Calculated properties

InNpI6 (C2) by r2SCAN+rVV10 shifted to the HSE06 gap -> refractive index at 589 nm approximately along c* 2.28, refractive index at 589 nm for light polarized at 30° to a 2.46, principal refractive index at 589 nm (29° from b) 2.76
LiBaLuO$_3$ (Cmcm) by r2SCAN shifted to the HSE06 gap -> refractive index n$_a$ at 589 nm 1.96, index of refraction for b-polarized light (589 nm) 1.93, refractive index along the c axis at 589 nm 1.92
KBiMnCl$_6$ (P-31c) by r2SCAN+U+rVV10 shifted to the HSE06 gap -> refractive index perpendicular to the c axis at 589 nm 1.90, refractive index along the c axis at 589 nm 1.85
Na2NpO2Br4 (C2/m) by r2SCAN+rVV10 shifted to the HSE06 gap -> refractive index at 589 nm at 30° to the c axis 1.82, refractive index at 589 nm for light polarized at 32° to a 1.95, index of refraction for b-polarized light (589 nm) 2.02
C16H40CuN14 (I4/m) by r2SCAN+rVV10 shifted to the HSE06 gap -> refractive index perpendicular to the c axis at 589 nm 1.80, refractive index along the c axis at 589 nm 1.51
Cs$_2$KAlBi$_2$ (Ibam) by r2SCAN shifted to the HSE06 gap with spin–orbit coupling -> refractive index n$_a$ at 589 nm 3.13, index of refraction for b-polarized light (589 nm) 3.08, refractive index along the c axis at 589 nm 3.69
K$_2$Ta$_3$Cl$_9$ (C2/m) by r2SCAN+rVV10 shifted to the HSE06 gap -> refractive index at 589 nm for light polarized at 15° to a 3.49, index of refraction for b-polarized light (589 nm) 3.51, refractive index at 589 nm at 11° to the c axis 3.95
AuNpO$_2$(TeO$_3$)$_2$ (C2/m) by r2SCAN+rVV10 shifted to the HSE06 gap -> refractive index at 589 nm at 34° to the c axis 2.35, refractive index at 589 nm for light polarized at 13° to a 2.45, index of refraction for b-polarized light (589 nm) 2.60
Tl$_6$Si$_2$O$_7$ (P-3) by r2SCAN shifted to the HSE06 gap -> refractive index perpendicular to the c axis at 589 nm 2.26, refractive index along the c axis at 589 nm 2.25
C$_{32}$H$_{22}$F$_{10}$N$_2$O$_6$ (P-1) by r2SCAN+rVV10 shifted to the HSE06 gap -> refractive index at 589 nm for light polarized at 19° to a 1.48, refractive index at 589 nm at 32° to the c axis 1.89, principal refractive index at 589 nm (39° from b) 2.00
ordered VI$_{1.5}$Br$_{0.5}$ (C2/m) by r2SCAN+U+rVV10 shifted to the HSE06 gap -> refractive index at 589 nm normal to the bc plane 2.11, refractive index along the c axis at 589 nm 2.19, index of refraction for b-polarized light (589 nm) 2.19
CaFe$_2$Ti$_2$(PO$_4$)$_6$ (R3) by r2SCAN+U shifted to the HSE06 gap -> refractive index perpendicular to the c axis at 589 nm 1.44, refractive index along the c axis at 589 nm 1.28
NiMn$_3$Cl$_8$ (C222) by r2SCAN+U shifted to the HSE06 gap -> refractive index n$_a$ at 589 nm 1.83, index of refraction for b-polarized light (589 nm) 1.84, refractive index along the c axis at 589 nm 1.86
GdInTeO$_6$ (P312) by r2SCAN shifted to the HSE06 gap -> refractive index perpendicular to the c axis at 589 nm 1.94, refractive index along the c axis at 589 nm 1.89
C17H15N3O4S (P-1) by r2SCAN+rVV10 shifted to the HSE06 gap -> refractive index at 589 nm for light polarized at 17° to a 1.73, refractive index at 589 nm at 54° to the c axis 1.88, refractive index at 589 nm at 41° to the c axis 2.24
CaBiTaO$_6$ (P-31c) by r2SCAN shifted to the HSE06 gap -> refractive index perpendicular to the c axis at 589 nm 2.26, refractive index along the c axis at 589 nm 1.98
CsRb$_3$Hg$_2$Pb$_2$ (Pm) by r2SCAN shifted to the HSE06 gap with spin–orbit coupling -> index of refraction for b-polarized light (589 nm) 2.94, refractive index at 589 nm for light polarized at 51° to a 3.47, refractive index at 589 nm at 34° to the c axis 2.22
K$_2$CaMgBi$_2$ (P-4m2) by r2SCAN+rVV10 shifted to the HSE06 gap -> refractive index perpendicular to the c axis at 589 nm 3.48, refractive index along the c axis at 589 nm 3.41
TlBiCl$_4$ (C2/c) by r2SCAN+rVV10 shifted to the HSE06 gap -> refractive index at 589 nm at 12° to the c axis 2.03, refractive index at 589 nm for light polarized at 27° to a 2.09, index of refraction for b-polarized light (589 nm) 2.15
NpTe$_2$Br$_2$ (C2/m) by r2SCAN+rVV10 shifted to the HSE06 gap -> refractive index at 589 nm at 57° to the c axis 1.63, principal refractive index at 589 nm (4° from b) 2.26, refractive index at 589 nm for light polarized at 33° to a 3.87
Rb$_2$PdAuO$_4$ (Amm2) by r2SCAN shifted to the HSE06 gap -> refractive index n$_a$ at 589 nm 0.02, index of refraction for b-polarized light (589 nm) 1.64, refractive index along the c axis at 589 nm 2.17
Mg2SnSiN4 (I-42m) by r2SCAN shifted to the HSE06 gap -> refractive index perpendicular to the c axis at 589 nm 2.26, refractive index along the c axis at 589 nm 2.15
SrNb$_2$O$_4$ (Pbcm) by r2SCAN shifted to the HSE06 gap -> refractive index n$_a$ at 589 nm 3.45, index of refraction for b-polarized light (589 nm) 2.27, refractive index along the c axis at 589 nm 3.43
K$_2$IrAgH$_6$ (P-3m1) by r2SCAN shifted to the HSE06 gap -> refractive index perpendicular to the c axis at 589 nm 1.84, refractive index along the c axis at 589 nm 2.09